{"compound": "HfAgGe", "space_group": "I4/mmm", "method": "r2SCAN", "E_form [eV per atom]": -0.4}